DFT results

r²SCAN+U run on CsAgFeF6 in Pnma finished: cell volume V (36 atoms) = 587.2 Å³
r2SCAN run on BePo (beryllium polonide) in P6_3mc finished: cell volume V = 101.1 Å³, number of atoms in the cell = 4
r2SCAN run on Ti9Ta3Sn3C8Bi3 in Pm finished: cell volume V (26 atoms) = 404.0 Å³, volume per atom = 15.54 Å³
HSE06 run on CoGeTe in Pbca finished: cell volume V = 418.9 Å³, number of atoms in the cell = 24
PBEsol run on Cs2LiSb in Cmcm finished: cell volume V (Z = 4) = 668.5 Å³
r²SCAN+SOC run on SrCuPtSn2 in I-4m2 finished: cell volume V (10 atoms) = 232.4 Å³, volume per atom = 23.24 Å³
SevenNet-l3i5 (machine-learned potential) run on Cs2NaP in P6_3/mmc finished: cell volume V (8 atoms) = 310.3 Å³
r2SCAN run on InTiN2 in P3 finished: cell volume V (80 atoms) = 1031 Å³
PBEsol run on ReAl2 in P6_3/mmc finished: cell volume V (Z = 2) = 96.87 Å³, volume per atom = 16.14 Å³
HSE06+D3(BJ) run on Br (elemental bromine) in C2/m finished: cell volume V = 135.3 Å³, number of atoms in the cell = 4, volume per atom = 33.83 Å³
r²SCAN+rVV10 run on La4Bi3Te in Cmmm finished: cell volume V = 571.2 Å³, number of formula units Z = 2
r²SCAN+rVV10 run on RbIn4I5 in P4/mmm finished: cell volume V = 373.0 Å³, number of formula units Z = 1
r2SCAN run on VCr2C2 in Cmc2_1 finished: cell volume V (Z = 4) = 183.0 Å³, volume per atom = 9.152 Å³
PBE run on Hf2VCN2 in P3m1 finished: cell volume V = 65.91 Å³, number of formula units Z = 1
r2SCAN run on TiO2 (titanium(IV) oxide) in P4_2/nmc finished: cell volume V = 59.02 Å³, number of atoms in the cell = 6
r2SCAN run on NbFe4Al3 in P4/mmm finished: cell volume V (8 atoms) = 103.7 Å³